Simulation summary

Formula  Space group  System  Method  Result
La13Gd3O24  C2  155Gd Mössbauer spectrum  r2SCAN meta-GGA  average Mössbauer isomer shift (IS) referenced to a source in a matrix of SmPd3 0.52 mm/s
ScCrFe  C2/m  -  r²SCAN+SOC  magnetic anisotropy energy density 0.45 MJ/m³; MCA energy 0.067 meV per magnetic atom; μ₀H_K 2.8 T; hardness parameter κ 1.85; BH_max limit 33 kJ/m³; spin magnetization μ₀M 0.41 T
Sc3HfIr4  #139  -  r2SCAN meta-GGA  400–700 nm absorption cross section per volume of a sphere in water in the small-particle limit 19 μm²/μm³; 700–1350 nm absorption cross section per volume of a sphere in water in the small-particle limit 5.7 μm²/μm³
SmBiW2O9  #62  -  rev-vdW-DF2  E_form -2.45 eV/atom